CdNiC2O6 [R-3] by r2SCAN -> volume 10.1 Å³/atom
Ca4MgTe5 [Immm] by LDA -> volume 29.5 Å³/atom
FexNb1−xB (x = 0.233) [Cmcm], randomly substituted solid solution by r2SCAN -> volume 10.9 Å³/atom
Y2Cu2SnGe [P3m1] by r2SCAN -> volume 20.2 Å³/atom
Ti3Pb5 [Pmmm] by PBEsol -> volume 23.1 Å³/atom
V4Si2CN [P-3m1] by r2SCAN -> volume 11.1 Å³/atom
Cu3Ag3Sn2In2 [Pm] by r2SCAN+SOC -> volume 18.7 Å³/atom
Co2Pt2PdNi [P4mm] by EAM (force field) -> volume 12.9 Å³/atom